Computed values

compound; space group; system; functional; remark; result
Bi6O8S; No. 148; -; HSE06; -; "electronic permittivity 5.86; refractive index 2.42; birefringence 0.022; reflectance below the gap 0.173; electronic polarisability 41.4 Å³ per formula unit"
Mg2Cd2TeSe3; No. 5; -; r2SCAN+rVV10; -; "electron mass (at 18° from the normal to the ab plane) 0.17 m_e; electron mass (along b) 0.18 m_e; electron mass (at 18° from a) 0.18 m_e"
copper cobalt gallium sulfide CuCo4GaS8; No. 216; -; HSE06 + spin-orbit coupling; -; undoped Seebeck coefficient with scattering by density of states (900 K) -162 μV/K
Ca2MoO4F; No. 12; -; r2SCAN+U; -; "elastic constant (C11) 165 GPa; elastic constant (C12) 58.5 GPa; elastic constant (C13) 90.5 GPa; elastic constant (C22) 234 GPa; elastic constant (C23) 54.5 GPa; elastic constant (C33) 190 GPa"
niobium gallium antimonide Nb6GaSb; No. 200; -; r²SCAN; -; "unscreened plasma energy of free electrons 3.44 eV; lowest plasmon 19.48 eV; sunlight absorbed by an opaque piece 39 %; daylight through a 10 nm film 19 %; mean interband ε2 from 800 to 2500 nm 48"
alpha-osmium tetraphosphide; -; at 300 K; r²SCAN; -; "cubic forces at classical thermal displacements percent of harmonic 11; four phonon percent of heat carrying phonons scattering 2; tunnelling percent of conductivity 1"
Si(111)/WSi2(110) heterointerface with Ga atoms occupying Si sites; -; 1.95×10¹⁴ per cm²; r²SCAN; "a nearly equal site gives another shift; the contact is strongly strained; an idealized interface; this method failed its lab check"; "energy relative to the main interface site (in place of Si, in the interior of Si) 0.76 eV; energy relative to the main interface site (in place of Si, in the sixth atomic layer of Si) 0.70 eV; energy relative to the main interface site (in place of Si, in the third atomic layer of Si) 0.51 eV; energy relative to the main interface site (in place of Si, in the second atomic layer of Si) 0.00 eV; energy relative to the main interface site (in place of Si, in the first atomic layer of Si) 0.08 eV; energy relative to the main interface site (in place of Si, in the interior of WSi2) 0.70 eV"
NiCu2Sn4 intermetallic; No. 12; (010) surface, 10.3 Å film; PBEsol; -; density of states within about 0.2 eV of the Fermi level 0.413 states/eV per atom
cubic CuCl (110)/HfO2 (010) (Pbca); -; -; r2SCAN+rVV10; -; "work of separation 1.04 J/m²; shortest distance across 1.84 Å; interface dipole 0.499 eV"
Tb2Mg intermetallic; No. 139; -; r²SCAN; -; bulk modulus 38 GPa
ordered Hg0.5Cd0.5S; No. 31; (010) surface, HgS-terminated, with HgS beneath, from the bulk band edges; HSE06; -; surface ionization energy 6.33 eV
cesium beryllium chloride CsBeCl3; No. 12; at 300 K; r2SCAN+rVV10; -; "cubic forces at classical thermal displacements percent of harmonic 22; four phonon percent of heat carrying phonons scattering 19; tunnelling percent of conductivity 18"
ScFePH; No. 129; -; r²SCAN; -; "plasma frequency 1.78 eV; rms Fermi velocity 2.93 ×10⁵ m/s; resistivity times mean free path 48.8 ×10⁻¹⁶ Ω m²; lowest plasma frequency 1.66 eV; highest plasma frequency 1.83 eV; resistivity times mean free path along best axis 45.5 ×10⁻¹⁶ Ω m²"
orthorhombic praseodymium gallate; -; -; HSE06 with independent particles, at long wavelengths; -; "long-wave birefringence by independent particles on HSE06's bands 0.031; long-wave refractive index by independent particles on HSE06's bands 2.01"
CaSn3 intermetallic; No. 221; (110) surface, terminated by 2 Sn, with CaSn beneath; r²SCAN; -; work function 4.17 eV
Y6AsN2S2; No. 12; -; r²SCAN; -; "colour CIELAB (L*) 61; colour CIELAB (a*) 12; colour CIELAB (b*) 5; colour CIELAB (C*) 13"